When free carriers (electrons) in Al2MgTe3Se [P1] is calculated with HSE06 with spin–orbit coupling, the peak relaxation-time-normalized power factor at room temperature is 12 ×10¹⁰ W/(m K² s), the peak relaxation-time-normalized power factor at 600 K is 37 ×10¹⁰ W/(m K² s) and the peak relaxation-time-normalized power factor at 900 K is 66 ×10¹⁰ W/(m K² s). We ran r2SCAN+U on VH2P3O10 [P2_1/c] and found that its average spin moment per V atom including induced moments is 2 Bohr magnetons. We ran PET-OMat-S (machine-learned potential) on yttrium niobium vanadium germanide (Y2Nb3VGe4) [C222] and found that its G_VRH is 45.60 GPa, its E_VRH is 121.5 GPa, its ν_H is 0.332, its polycrystalline longitudinal sound velocity is 5.130 km/s, its transverse wave speed c_T in a polycrystalline solid is 2.572 km/s and its Debye temperature from elastic wave velocities is 320.6 K. When Fr4PoSe [P4/mmm] is calculated with r2SCAN shifted to the HSE06 gap with spin–orbit coupling, the static refractive index n(0) is 2.06, the high-frequency relative permittivity is 4.24, the RI at 589 nm is 2.33, the birefringence Δn at long wavelengths is 0.017, the 589 nm birefringence is 0.065 and the optical absorption edge at 1 μm⁻¹ (direct transitions only) is 1.82 eV. We ran PET-OMat-S+D3(BJ) (machine-learned potential) on InGaSe2I2 [Cm] (+1.5% biaxial strain in the (010) plane) (remark: without LO-TO splitting) and found that its maximum zone-center phonon frequency (no LO-TO splitting) is 252 1/cm. We ran DFT (r2SCAN) on rhodium indium lead sulfide (Rh3InPbS2) [R-3m] and found that its occupied Pb 6s band center relative to the Fermi level is -8.99 eV, its Pb 6p orbital occupancy per atom is 2.1, its occupied Pb 6p band center relative to the Fermi level is -3.60 eV, its S 3p orbital occupancy per atom is 4.4 and its occupied S 3p band center relative to the Fermi level is -4.47 eV. When RePt3 [P63/mmc] is calculated with DFT-PBEsol, the theoretical density is 21.54 g cm⁻³, the average nearest-neighbour interatomic distance is 2.690 Å, the length of lattice vector a is 5.502 Å, the c lattice constant is 4.537 Å and the mean distance d_avg of the 12 nearest atoms from the Pt site is 2.765 Å. When magnesium titanium niobium nitride (Mg2Ti3Nb4N9) [Fm-3m] is calculated with DFT (r2SCAN), the theoretical density is 6.26 g cm⁻³, the energy above the lowest-energy combination of other phases is 157 meV per atom, the atomisation energy per atom is 6.23 eV atom⁻¹ and the density of states at the Fermi level is 0.43 per eV per atom. When magnesium cobalt manganese oxide (MgCoMn3O8) [C2/m] is calculated with r2SCAN+U, the hole effective density of states (Nv) at room temperature is 5.9e+19 cm⁻³, the energy separation to the next valence band of the same spin is 1.06 eV and the depth of the opposite-spin valence-band top below the VBM is 1.02 eV. We ran r2SCAN with the coupling to phonons on Ti4TaN4 [I4/m] and found that its γ (r2SCAN) is 12.72 mJ/(mol K²). We ran r2SCAN with spin–orbit coupling on iron nickel boride (FeNiB) [Pnma] and found that its m_L(Ni) with spins along the a direction is 0.014 Bohr magnetons. We ran r2SCAN and HSE06 on sodium silver zirconium fluoride (NaAgZr2F11) [P-1] and found that its ν of the strongest IR band is 472 1/cm, its IR intensity of the most intense mode is 1193 km/mol, its combined IR intensity of all vibrational modes is 5402 km/mol and its highest polar LO phonon frequency is 667 1/cm. When HgSr2PAs [Cmc2_1] is calculated with DFT-PBEsol, the bulk modulus is 47 GPa. We ran hybrid DFT (HSE06) on UO2Br2 [Pnma] and found that its theoretical direct gap E_g^dir is 2.65 eV, its theoretical band gap with SOC is 2.26 eV and its theoretical direct band gap with SOC is 2.26 eV. When a two-dimensional structure of indium tin telluride (InSnTe) [R-3m] (thickness of 2 layers) is calculated with HSEsol, the CBM depth below vacuum is 4.47 eV. We ran DFT-PBEsol on rubidium lithium cadmium fluoride (RbLiCdF6) [P312] and found that its average volume per atom is 16.9 A^3/atom.